First-principles data

[DFT-r2SCAN] FeRuAl2 (P4/mmm, tetragonal): cell volume (Z = 1) = 52.24 Å³
[DFT-PBEsol] HgGa2PbCl4 (C2/m, monoclinic): cell volume (16 atoms) = 419.1 Å³
[DFT-PBEsol] Pb2ZrHfO6 (Fm-3m, cubic): cell volume = 561.5 Å³, number of formula units Z = 4
[r2SCAN+rVV10] PtInSn (F-43m): cell volume = 262.2 Å³, number of formula units Z = 4